Computed values

At the DFT (r2SCAN) level, hexagonal Y$_2$MoRu$_3$ (P6$_3$/mmc) (spin-orbit: if heavy) shows a resistivity at 300 K of a square wire 8 nm wide in r2SCAN, with any correction for spin-orbit coupling of 41.6 μΩ cm.

According to DFT (r2SCAN), Li5Cu2Si2 (P-3m1) (spin-orbit: if heavy) has a resistivity at 300 K of a square wire 8 nm wide in r2SCAN, with any correction for spin-orbit coupling of 18.4 μΩ cm.

According to DFT (r2SCAN), Ti3BeB5 (Amm2) (spin-orbit: if heavy) has a resistivity at 300 K of a square wire 8 nm wide in r2SCAN, with any correction for spin-orbit coupling of 21.2 μΩ cm.

At the DFT (r2SCAN) level, rhombohedral Li$_2$Ca$_2$Cu$_3$Zn$_{12}$ (R-3m) (spin-orbit: if heavy) shows a resistivity at 300 K of a square wire 8 nm wide in r2SCAN, with any correction for spin-orbit coupling of 23.6 μΩ cm.

At the DFT (r2SCAN) level, orthorhombic Sc$_3$Ni$_2$Zn$_3$ (Cmcm) (spin-orbit: if heavy) shows a resistivity at 300 K of a square wire 8 nm wide in r2SCAN, with any correction for spin-orbit coupling of 59.6 μΩ cm.

According to DFT (r2SCAN), CoAl2 (Fd-3m) has a resistivity at 300 K of a square wire 8 nm wide in r2SCAN, with any correction for spin-orbit coupling of 43.4 μΩ cm, a Drude lifetime of the electrons at 300 K in r2SCAN, with any correction for spin-orbit coupling of 13.1 fs, a phonon-limited resistivity at 77 K by Ziman's formula in r2SCAN, with any correction for spin-orbit coupling of 2.93 μΩ cm, a plasma energy in r2SCAN, with any correction for spin-orbit coupling of 3.63 eV, a rise of the phonon-limited resistivity with temperature at 300 K in r2SCAN, with any correction for spin-orbit coupling of 0.392 % per K and a ratio of the highest to the lowest resistivity by direction in r2SCAN, with any correction for spin-orbit coupling of 1.00.

At the DFT (r2SCAN) level, orthorhombic Zr$_4$N (Cmce) shows a resistivity at 300 K of a square wire 8 nm wide in r2SCAN, with any correction for spin-orbit coupling of 76.6 μΩ cm, a Drude lifetime of the electrons at 300 K in r2SCAN, with any correction for spin-orbit coupling of 15.7 fs, a phonon-limited resistivity at 77 K by Ziman's formula of 7.63 μΩ cm, a plasma energy in r2SCAN, with any correction for spin-orbit coupling of 2.44 eV, a rise of the phonon-limited resistivity with temperature at 300 K in r2SCAN, with any correction for spin-orbit coupling of 0.372 % per K and a ratio of the highest to the lowest resistivity by direction in r2SCAN, with any correction for spin-orbit coupling of 1.24.

At the DFT (r2SCAN) level, rhombohedral Ba$_3$LaO$_4$ (R-3m) (spin-orbit: if heavy) shows a resistivity at 300 K of a square wire 8 nm wide in r2SCAN, with any correction for spin-orbit coupling of 74.7 μΩ cm.